C12H24B2F8Na5NdO21 (#155) by r2SCAN+rVV10 -> cell volume (hexagonal axes, Z = 3) 2151 Å³
NbTaK2O6 (#25) by MACE-MPA-0 (machine-learned potential) -> unit cell volume (10 atoms) 133.8 Å³, volume per atom 13.38 Å³
chalcopyrite silver gallium selenide by r2SCANh -> cell volume V (16 atoms) 396.8 Å³
ErLiO2 (#141) by DFT (PBE) -> unit-cell volume (Z = 4) 205.3 Å³
BaTe2O7 (#19) by r2SCAN meta-GGA -> cell volume (40 atoms) 627.2 Å³
ZnHgMgO3 (#156) by revPBE -> cell volume V (Z = 1) 85.43 Å³, volume per atom 14.24 Å³
vaterite-type yttrium borate (#15) by HSE06 hybrid DFT -> conventional cell volume (Z = 12) 649.8 Å³, volume per atom 10.83 Å³
IrLi2TeSe5 (#65) by r2SCAN meta-GGA -> unit cell volume 407.5 Å³, number of atoms in the cell 18
Na4CsH5 (#12) by DFT-LDA -> unit cell volume 321.4 Å³, number of atoms in the cell 20
BaGa2Al4 (Cmmm) by PET-OMAD-S (machine-learned potential) -> unit cell volume (14 atoms) 288.1 Å³
R8 germanium by DFT (PBEsol) -> unit-cell volume (hexagonal axes) 493.9 Å³, number of atoms in the cell 24
UY6O12 (#148) by r2SCAN meta-GGA -> unit cell volume (hexagonal axes, 57 atoms) 802.6 Å³